- PH2F3 (Cmcm, No. 63): optB88-vdW cell volume (Z = 4) 262.1 Å³, volume per atom 10.92 Å³
- InBi4Se7 (P3m1, No. 156): r2SCAN+rVV10 volume of the unit cell 699.8 Å³, number of formula units Z 2, volume per atom 29.16 Å³
- ZnHgCd3Te5 (Cm, No. 8): DFT (PBEsol) volume of the unit cell 657.3 Å³, number of formula units Z 2, volume per atom 32.87 Å³
- HgLiNaGe (P-1, No. 2): r2SCAN+rVV10 unit-cell volume 194.3 Å³, number of atoms in the cell 8
- TiZr3P2Te4 (Pm, No. 6): HSE06+D3(BJ) conventional cell volume 222.7 Å³, number of formula units Z 1, volume per atom 22.27 Å³
- Al2YBN4 (P2/m, No. 10): DFT (r2SCAN) unit cell volume 77.37 Å³, number of formula units Z 1
- lithium metatantalate (Cmcm, No. 63): DFT (PBEsol) unit cell volume 279.5 Å³, number of formula units Z 4
- CuSrGe (P6_3/mmc, No. 194): hybrid DFT (HSE06) unit cell volume 143.1 Å³, number of formula units Z 2, volume per atom 23.85 Å³
- Zn3STe2 (P3m1, No. 156): SevenNet-0+D3(BJ) (machine-learned potential) conventional cell volume (Z = 2) 302.7 Å³, volume per atom 25.22 Å³
- Hg3Cd2ZnS3Te3 (Cm, No. 8): PET-OMat-S (machine-learned potential) volume of the conventional unit cell 729.1 Å³, number of formula units Z 2
- niobium(III) nitride (Fm-3m, No. 225): r2SCAN+D4 unit-cell volume 85.20 Å³, number of formula units Z 4
- Ca3SiO (Pnma, No. 62): r2SCAN+rVV10 cell volume V (Z = 4) 411.2 Å³, volume per atom 20.56 Å³
- In3Ga2P2As3 (R3m): SevenNet-0 (machine-learned potential) unit-cell volume (hexagonal axes, 30 atoms) 779.3 Å³
- SrSnN2 (I-42d): rev-vdW-DF2 unit cell volume (16 atoms) 277.9 Å³
- Lu2Ge2O7 (C2/m): DFT (PBEsol) unit-cell volume 297.7 Å³, number of atoms in the cell 22, volume per atom 13.53 Å³
- cubic lead(II) zirconate: DFT (PBEsol) cell volume V 71.09 Å³, number of formula units Z 1, volume per atom 14.22 Å³
- Cs2GeBr4 (I4/mmm): PET-MAD-S 1.6 (machine-learned potential) unit cell volume 547.3 Å³, number of formula units Z 2
- Ag2GeS3 (Cmc21): HSEsol cell volume V 520.6 Å³, number of atoms in the cell 24, volume per atom 21.69 Å³
- SnCd2S4 (I-4, No. 82): HSE06+D3 unit-cell volume (Z = 2) 341.3 Å³, volume per atom 24.38 Å³
- Hg3Se2Te (Imm2, No. 44): DFT (r2SCAN) volume of the conventional unit cell (12 atoms) 377.5 Å³
- gallium(III) iodide (I-42m, No. 121): r2SCAN+D4 cell volume 1419 Å³, number of atoms in the cell 32
- MoNa3O4 (Pmn2_1, No. 31): r2SCAN+U+rVV10 unit cell volume (16 atoms) 224.0 Å³
- Al2SiSe (I-42d, No. 122): DFT (r2SCAN) volume of the unit cell 374.9 Å³, number of formula units Z 4
- RhFeSc (Imma, No. 74): PET-OMat-S (machine-learned potential) volume of the unit cell (Z = 4) 186.1 Å³